Within hybrid DFT (HSE06), the O$_\text{i}$ defect in calcite-type ScBO$_3$ (space group R$\bar{3}$c, no. 167) is found to have a (+/0) charge transition level above the VBM of 0.91 eV, a (+/0) charge transition level below the CBM of 5.39 eV, a (0/2−) charge transition level above the VBM of 2.72 eV and a (0/2−) charge transition level below the CBM of 3.58 eV. The Va$_\text{Sb}$ defect in rhombohedral BiSbTe$_3$ (space group R3m, no. 160) was studied in hybrid DFT (HSE06) (remark: further charges may be stable), where its (+/3−) charge transition level above the VBM equals 0.10 eV and its (+/3−) charge transition level below the CBM equals 0.54 eV. The Si$_\text{Ge}$–Va$_\text{Ge}$ complex in tetragonal GeO$_2$ was studied in hybrid DFT (HSE06) (remark: the host may rearrange around Si_Ge–v_Ge(0); Si_Ge–v_Ge can rearrange into a lower defect), where its (0/2−) charge transition level above the VBM equals 1.61 eV and its (0/2−) charge transition level below the CBM equals 2.13 eV. Within r2SCAN+rVV10 with HSE06 band edges, the Bi$_\text{Te}$ defect in monoclinic BiTeI (space group P2$_1$/m, no. 11) (remark: further charges may be stable) is found to have a (3+/0) charge transition level above the VBM of 0.29 eV, a (3+/0) charge transition level below the CBM of 1.44 eV, a (0/−) charge transition level above the VBM of 0.61 eV and a (0/−) charge transition level below the CBM of 1.12 eV. S vacancy in wurtzite-stannite Cu2HgGeS4 (space group Pmn21) (site 2a at 0 0.34 0.09) was studied in DD-RSH-CAM, where its (0/−) charge transition level above the VBM equals 1.56 eV and its (0/−) charge transition level below the CBM equals 0.03 eV. Within hybrid DFT (HSE06), the Va$_\text{Pt}$ defect in orthorhombic MgPt$_3$O$_6$ (space group Cmmm, no. 65) (site multiplicity 2, Wyckoff letter b, coordinates 0.5, 0, 0) (remark: further charges may be stable) is found to have a (0/−) charge transition level above the VBM of 0.06 eV, a (0/−) charge transition level below the CBM of 1.28 eV, a (−/2−) charge transition level above the VBM of 0.23 eV and a (−/2−) charge transition level below the CBM of 1.10 eV. The Li$_\text{Be}$ defect in zinc blende BeS was studied in r2SCAN with HSE06 band edges (remark: further charges may be stable), where its (0/−) charge transition level above the VBM equals 0.94 eV and its (0/−) charge transition level below the CBM equals 3.15 eV. Within r2SCAN with HSE06 band edges, the S$_\text{F}$ defect in orthorhombic BaHfF$_6$ (space group Cmme, no. 67) (on the 8m position with fractional coordinates 0, 0.07, 0.16) (remark: further charges may be stable) is found to have a (3+/+) charge transition level above the VBM of 3.51 eV, a (3+/+) charge transition level below the CBM of 6.02 eV, a (+/0) charge transition level above the VBM of 4.09 eV, a (+/0) charge transition level below the CBM of 5.44 eV, a (0/−) charge transition level above the VBM of 4.62 eV and a (0/−) charge transition level below the CBM of 4.91 eV. Interstitial Ge in orthorhombic ZnGeN2 (space group Pna21) was studied in hybrid DFT (HSE06), where its (2+/+) charge transition level above the VBM equals 2.43 eV, its (2+/+) charge transition level below the CBM equals 0.82 eV, its (+/0) charge transition level above the VBM equals 2.60 eV and its (+/0) charge transition level below the CBM equals 0.65 eV. Within r2SCAN with HSE06 band edges, the N$_\text{O}$ defect in monoclinic Cs$_5$BiMo$_4$O$_{16}$ (space group C2/c, no. 15) (Wyck. 8f, x/a = 0.19, y/b = 0.37, z/c = 0.26) is found to have a (0/−) charge transition level above the VBM of 1.78 eV and a (0/−) charge transition level below the CBM of 3.09 eV. The La$_\text{Ca}$ defect in rock salt CaS was studied in r2SCAN with HSE06 band edges, where its (+/0) charge transition level above the VBM equals 3.37 eV and its (+/0) charge transition level below the CBM equals 0.05 eV. Within hybrid DFT (HSE06), the I$_\text{Te}$ defect in hexagonal ZnTe (space group P6$_3$mc, no. 186) (Wyckoff position 2b at (1/3, 2/3, 0.84)) is found to have a (+/0) charge transition level above the VBM of 2.31 eV and a (+/0) charge transition level below the CBM of 0.02 eV. The O$_\text{i}$ defect in monoclinic K$_3$VO$_3$S (space group P2$_1$/m, no. 11) was studied in r2SCAN with HSE06 band edges, where its (+/0) charge transition level above the VBM equals 0.65 eV, its (+/0) charge transition level below the CBM equals 3.68 eV, its (0/−) charge transition level above the VBM equals 3.06 eV, its (0/−) charge transition level below the CBM equals 1.28 eV, its (−/2−) charge transition level above the VBM equals 3.17 eV and its (−/2−) charge transition level below the CBM equals 1.16 eV. The La$_\text{Sr}$ defect in monoclinic SrBi$_2$O$_4$ (space group C2/m, no. 12) was studied in hybrid DFT (HSE06) (remark: further charges may be stable), where its (+/0) charge transition level above the VBM equals 3.75 eV and its (+/0) charge transition level below the CBM equals 0.03 eV. Within r2SCAN with HSE06 band edges, the Li$_\text{i}$ defect in orthorhombic ZrO$_2$ (space group Pca2$_1$, no. 29) (remark: further charges may be stable) is found to have a (+/0) charge transition level above the VBM of 4.79 eV and a (+/0) charge transition level below the CBM of 0.71 eV. Within r2SCAN with HSE06 band edges, the Va$_\text{Mo}$ defect in tetragonal SrMoO$_4$ is found to have a (2+/+) charge transition level above the VBM of 1.28 eV, a (2+/+) charge transition level below the CBM of 3.96 eV, a (+/−) charge transition level above the VBM of 3.12 eV and a (+/−) charge transition level below the CBM of 2.12 eV. The Va$_\text{O}$ defect in tetragonal WOF$_4$ (space group I4, no. 79) was studied in hybrid DFT (HSE06) (remark: further charges may be stable), where its (2+/+) charge transition level above the VBM equals 3.65 eV and its (2+/+) charge transition level below the CBM equals 2.63 eV. Within r2SCAN+rVV10 with HSE06 band edges, the Va$_\text{In}$ defect in tetragonal CuInGeSe$_4$ (space group I$\bar{4}$, no. 82) (remark: further charges may be stable) is found to have a (0/−) charge transition level above the VBM of 0.07 eV, a (0/−) charge transition level below the CBM of 1.67 eV, a (2−/3−) charge transition level above the VBM of 1.02 eV and a (2−/3−) charge transition level below the CBM of 0.71 eV. The Va$_\text{O}$ defect in orthorhombic La$_3$NbO$_4$Se$_2$F$_2$ (space group Pnma, no. 62) (multiplicity 4, Wyckoff letter c, fractional position 0.28, 0.25, 0.4) was studied in hybrid DFT (HSE06) (remark: further charges may be stable; By its imaginary polar vibration the perfect crystal would distort at 0 K, and these numbers are for the undistorted form), where its (2+/+) charge transition level above the VBM equals 1.56 eV, its (2+/+) charge transition level below the CBM equals 1.10 eV, its (+/0) charge transition level above the VBM equals 1.95 eV and its (+/0) charge transition level below the CBM equals 0.72 eV. Within r2SCAN with HSE06 band edges, the Mg$_\text{Tb}$ defect in tetragonal TbBi$_2$O$_4$Br (space group P4/mmm, no. 123) (remark: further charges may be stable; 4f levels left out) is found to have a (+/−) charge transition level above the VBM of 0.44 eV and a (+/−) charge transition level below the CBM of 1.83 eV. Within r2SCAN with HSE06 band edges, Tm on Hf's site in rutile HfO2 (space group P42/mnm) (remark: further charges may be stable; 4f levels left out) is found to have a (0/−) charge transition level above the VBM of 0.57 eV and a (0/−) charge transition level below the CBM of 5.06 eV. Within hybrid DFT (HSE06), the N$_\text{O}$–N$_\text{O}$ complex in quartz (SiO$_2$) (space group P3$_2$21, no. 154) (remark: the host may rearrange around N_O–N_O(+2)) is found to have a (2+/+) charge transition level above the VBM of 0.84 eV and a (2+/+) charge transition level below the CBM of 6.94 eV. Within hybrid DFT (HSE06), Si vacancy in SrSnSi3O9 (space group P-6c2) is found to have a (−/2−) charge transition level above the VBM of 3.21 eV, a (−/2−) charge transition level below the CBM of 2.52 eV, a (2−/3−) charge transition level above the VBM of 4.62 eV, a (2−/3−) charge transition level below the CBM of 1.11 eV, a (3−/4−) charge transition level above the VBM of 4.64 eV and a (3−/4−) charge transition level below the CBM of 1.09 eV. The Va$_\text{Cu}$ defect in tetragonal BaCu$_2$O$_2$ (space group I4$_1$/amd, no. 141) was studied in r2SCAN with HSE06 band edges (remark: further charges may be stable), where its (0/−) charge transition level above the VBM equals 0.52 eV and its (0/−) charge transition level below the CBM equals 2.07 eV. The H$_\text{i}$ defect in beta-Ga$_2$O$_3$ (space group C2/m, no. 12) was studied in PBE0 (remark: at or just beyond a band edge in HSE06), where its (+/−) charge transition level above the VBM equals 4.79 eV and its (+/−) charge transition level below the CBM equals 0.12 eV. Within hybrid DFT (HSE06), N vacancy in C20H10BF2N3S4 (space group P-1) (site 2i at 0.26 0.86 0.28) is found to have a (0/−) charge transition level above the VBM of 1.02 eV and a (0/−) charge transition level below the CBM of 1.37 eV. The B$_\text{Si}$–Va$_\text{N}$ complex in orthorhombic Si$_2$N$_2$O (space group Cmc2$_1$, no. 36) was studied in PBE0 (remark: B_Si–v_N(+2) can rearrange into a lower defect; B_Si–v_N can rearrange into a lower defect), where its (2+/0) charge transition level above the VBM equals 1.38 eV. Within hybrid DFT (HSE06), the Nb$_\text{W}$ defect in monoclinic BaW$_2$TeO$_9$ (space group P2$_1$, no. 4) (Wyckoff site 2a, x = 0.28, y = 0.52, z = 0.26) is found to have a (+/−) charge transition level above the VBM of 1.22 eV and a (+/−) charge transition level below the CBM of 3.39 eV. Within DD-RSH-CAM, the S$_\text{O}$ defect in Rh2O3(II)-type In$_2$O$_3$ (on the 8d position, fractional coordinates 0.15, 0.39, 0.4) (remark: further charges may be stable) is found to have a (4+/0) charge transition level above the VBM of 2.18 eV and a (4+/0) charge transition level below the CBM of 1.18 eV. Within DD-RSH-CAM, the Va$_\text{O}$ defect in rhombohedral K$_3$(CO$_3$)F (space group R$\bar{3}$c, no. 167) (remark: further charges may be stable) is found to have a (2+/+) charge transition level above the VBM of 3.19 eV, a (2+/+) charge transition level below the CBM of 6.05 eV, a (+/0) charge transition level above the VBM of 4.82 eV and a (+/0) charge transition level below the CBM of 4.43 eV. Within hybrid DFT (HSE06), the F$_\text{O}$ defect in monoclinic SbO$_2$F (space group Cc, no. 9) (Wyckoff site 4a, x = 0.07, y = 0.08, z = 0.75) (remark: further charges may be stable) is found to have a (+/0) charge transition level above the VBM of 3.18 eV and a (+/0) charge transition level below the CBM of 0.05 eV. Within DFT (r2SCAN), Hf on La's site next to interstitial O in hexagonal La2O3 (space group P-3m1) is found to have a (2+/+) charge transition level above the VBM of -0.04 eV and a (+/−) charge transition level above the VBM of 1.09 eV.